formula & space group & case & theory & remark & result & observed \\
\hline
BaTlInAs$_2$ (barium thallium indium arsenide) & C2/m, #12 & - & r2SCAN+rVV10 & - & energy above hull 35 meV/atom; cohesive energy 3.34 eV/atom; density 6.66 g/cm³; formation energy with spin-orbit coupling -0.668 eV/atom & - \\
W-Fe-Co compound WFeCo & Imma, #74 & - & r²SCAN & - & resistivity times mean free path along worst axis 11.3 ×10⁻¹⁶ Ω m²; spin polarisation of current 35 % & - \\
Ca-Y-Zn compound CaYZn$_{17}$ & R3m, #160 & - & r²SCAN & - & mean energy of a set of vacancies 0.88 eV & - \\
Cd$_2$SO$_6$H$_2$ & C2/c, #15 & nitrogen-for-oxygen substitution ($\mathrm{N_{O}}$), Wyck. 8f, x/a = 0.11, y/b = 0.42, z/c = 0.41 & HSE & - & transition level above valence band (+1/0) 0.77 eV; transition level below conduction band (+1/0) 3.80 eV; transition level above valence band (0/-1) 2.34 eV; transition level below conduction band (0/-1) 2.24 eV & - \\
Ni$_2$AuSe$_4$ (nickel gold selenide) & P$\bar{1}$, #2 & - & r²SCAN & - & resistivity times mean free path along worst axis 42.5 ×10⁻¹⁶ Ω m² & - \\
cubic PbSe(111)/hexagonal WS$_2$(0001) stack & - & - & r2SCAN+rVV10 with HSE06 band edges & - & valence offset (film less substrate) 1.02 eV & - \\
La-Mg-Sn compound LaMgSn$_2$ & P4/mmm, #123 & Mössbauer hyperfine parameters of 119Sn & r²SCAN & - & isomer shift against CaSnO3 or SnO2 (Sn) 2.29 mm/s; quadrupole splitting (Sn) 1.75 mm/s; field gradient Vzz (Sn) 18.3 ×10²¹ V/m²; field gradient's asymmetry (Sn) 0.98 & - \\
RbFePuSe3 & P21/m & - & r2SCAN+rVV10 & - & energy above hull 41 meV/atom; cohesive energy 4.25 eV/atom; density 5.75 g/cm³; formation energy with spin-orbit coupling -1.313 eV/atom & - \\
Ca2VO3 & P-3m1 & - & r2SCAN+U & - & gain of a spin spiral over the lowest collinear order 6.5 meV per magnetic atom; twist of the spin spiral 731 ° per nm; period of the spin spiral 5 Å; angle from collinear of the spiral's nearest spins that turn 60 ° & - \\
Co-Ru compound CoRu$_3$ & P$\bar{3}$m1, #164 & double counting: fixed, bands: r2scan, kelvin: 600 & r2SCAN+DMFT at 600 K with a fixed double counting & - & magnetic ions' share of the states at the poorer edge of the gap by DMFT, taken as 0 if there is no gap or a wide band sets it 0.00 % & - \\
FeSi-type RuSi & - & -1.5% [001] uniaxial strain & CHGNet 0.3.0 (machine-learned potential) & - & lowest optical phonon at the zone centre (negative if imaginary) 70.31 cm⁻¹ & - \\
Ca-Ag compound CaAg$_2$ & Imma, #74 & - & r²SCAN & - & absorption of a small sphere in water (400 to 700 nm) 32 μm²/μm³; absorption of a small sphere in water (700 to 1350 nm) 5.8 μm²/μm³ & - \\
V$_2$Si$_4$O$_{11}$ & P$\bar{1}$, #2 & calculated at 600 K & r2SCAN+U & - & median free path (heat carriers) 13 nm; median speed (heat carriers) 3.4 km/s; median lifetime (heat carriers) 3.2 ps & - \\
Mn3CoRh2As3 & Amm2 & - & r²SCAN & - & elastic constant (C11) 182 GPa; elastic constant (C12) 86.6 GPa; elastic constant (C13) 79.3 GPa; elastic constant (C22) 239 GPa; elastic constant (C23) 89.9 GPa; elastic constant (C33) 195 GPa & - \\
Pb$_2$CoNbO$_6$ (lead cobalt niobium oxide) & Fm$\bar{3}$m, #225 & - & M06-SX & doubtful: the cells may be in different spin or electronic states, so their differences needn't come from the stated change & calculated band gap 3.35 eV & - \\
NaNb$_3$O$_8$ (sodium niobium oxide) & Ibam, #72 & - & r²SCAN & - & mean Bader basin volume (Na) 8.4 Å³; mean Bader basin volume (Nb) 8.8 Å³; mean Bader basin volume (O) 12.4 Å³ & - \\
CdCu$_2$SiTe$_2$S$_2$ & C2, #5 & - & r2SCAN+rVV10 & - & volume 22.9 Å³ per atom & - \\
Ag$_2$GeSiTe$_4$ & Fmm2, #42 & - & HSE & - & calculated smallest direct gap 0.657 eV & - \\
Ag$_5$ScF$_8$ (silver scandium fluoride) & I$\bar{4}$, #82 & - & r²SCAN & - & gap slope with pressure -4.2 meV/GPa; calculated gap slope with log volume 0.34 eV; calculated least direct gap slope with log volume 0.47 eV; hydrostatic bulk modulus 81.4 GPa & - \\
Sr2V2O7 & C2/m & - & HSE & - & electronic permittivity 3.15; refractive index 1.77; birefringence 0.046; reflectance below the gap 0.078; electronic polarisability 18.0 Å³ per formula unit & - \\
La5PdSn2 & Pbam & - & r²SCAN & - & width of hyperbolic range 0.00 eV; mean interband ε2 from 800 to 2500 nm 34 & - \\
BaTcO$_4$ (barium technetium oxide) & I4$_1$/a, #88 & - & r2SCAN shifted to the HSE06 gap & - & refractive index at long wavelengths 2.04; electronic permittivity 4.17; refractive index at 589 nm 1.85; birefringence at long wavelengths 0.089; birefringence at 589 nm 0.222; onset of direct absorption at 1 per μm 1.86 eV & - \\
Rh$_3$LaSiB & Cmcm, #63 & - & r²SCAN & - & permittivity at 633 nm (ε1) 2.6; permittivity at 633 nm (ε2) 20 & - \\
AlGa$_4$P$_4$As & I$\bar{4}$m2, #119 & (100) face, 7.8 Å thick film & r²SCAN & - & surface electron affinity 4.09 eV & - \\
Fe2GeP & P21/c & - & r²SCAN & - & mean Bader basin volume (Fe) 10.4 Å³; mean Bader basin volume (Ge) 15.3 Å³; mean Bader basin volume (P) 13.7 Å³ & - \\
LiGdPtGe$_2$ (lithium gadolinium platinum germanide) & I$\bar{4}$m2, #119 & - & r²SCAN & - & formation energy -0.87 eV per atom & - \\
Ir-Sn compound IrSn$_2$ & Fm$\bar{3}$m, #225 & - & r²SCAN & - & lattice constant a 6.368 Å & a = 6.34 Å (fluorite, 298 K) \\
Ca-Au-Al compound CaAuAl & Pnma, #62 & - & r²SCAN & - & wavelength (dip in reflectance) 530 nm; reflectance (dip in reflectance) 51 % & - \\
Ca-Ga-Al compound CaGa$_2$Al$_2$ & P4/nmm, #129 & - & r²SCAN & - & field gradient Vzz (Ca) 0.78 ×10²¹ V/m²; field gradient's asymmetry (Ca) 0.00; quadrupole coupling size (Ca) 0.766 MHz; highest NQR line (Ca) 0.164 MHz & - \\
Ti-Ta-Mo-Co compound TiTaMoCo & F$\bar{4}$3m, #216 & (110) face, 4.3 Å thick film & GGA-PBEsol & - & work function 4.33 eV & - \\
Y-Au-Ga compound YAu$_4$Ga & P2/m, #10 & - & r²SCAN & - & field gradient Vzz (Y) -3.69 ×10²¹ V/m²; field gradient's asymmetry (Y) 0.06; field gradient Vzz (Ga) 8.82 ×10²¹ V/m²; field gradient's asymmetry (Ga) 0.31; quadrupole coupling size (Ga) 36.5 MHz; highest NQR line (Ga) 18.5 MHz & - \\
NbMo11Al4 & Amm2 & Ga substituting for Al (next to 11 Mo and 1 Nb), 1 in 8 & BEEF-vdW & - & density of states within about 0.4 eV of the Fermi level 0.438 states/eV per atom & - \\